First-principles data

We ran r²SCAN+rVV10 on C7H16F3NO3S (space group P-1) and found that its conduction-band density-of-states effective mass is 1.1 mₑ, its Nc at 300 K is 3e+19 cm⁻³, its energy difference between the first and second conduction bands is 0.66 eV, its effective mass of holes is 38 mₑ, its effective hole mass for density of states calculations is 17 mₑ and its effective density of states at the valence band edge at 300 K is 1.7e+21 cm⁻³. When cubic perovskite BZO is calculated with r²SCAN, the magnetic moment per atom is 0.0 μB per atom. When iron-site scandium in L12 Fe3Ge (1 in 24) is calculated with r²SCAN, the a-axis lattice constant is 3.691 Å, the ⟨dNN⟩ (dopant site, 12-fold coordination) is 2.697 Å and the volumetric strain based on volume per atom is 2.031 %. When CoPt12Ga3 (space group P4/mmm) is calculated with r²SCAN + spin-orbit coupling, the spin part of the magnetisation is 0.18 T. We ran r²SCAN on Ni2Ga2Al (space group P-3m1) and found that its DOS near EF (about ±0.2 eV) is 0.244 states/eV per atom, its orientationally averaged unscreened plasma frequency is 5.587 eV, its intraband plasma energy for polarisation parallel to the basal plane is 5.826 eV, its ωp ∥ c is 5.076 eV, its (ρλ)_avg over directions is 13.47 10⁻¹⁶ Ω m² and its ab-plane ρ × λ is 12.42 10⁻¹⁶ Ω m². We ran r²SCAN on ScAg2Ga (space group P63/mmc) and found that its L* (CIELAB colour) is 77, its CIELAB a* (+ red, − green) is 0.00, its b* value is 0.00 and its colour coordinate C* (CIELAB) is 0.00. We ran r²SCAN on Ca5Pd4Ag (space group P4/mmm) and found that its optical absorption per unit volume of a small spherical particle in water between 400 and 700 nm is 41 μm²/μm³ and its optical absorption per unit volume of a small spherical particle in water between 700 and 1350 nm is 3.1 μm²/μm³. We ran r²SCAN+rVV10 on NdTe2 (space group P4/nmm) and found that its wavelength of the dip in reflectivity is 580 nm and its reflectance at the dip is 25 %.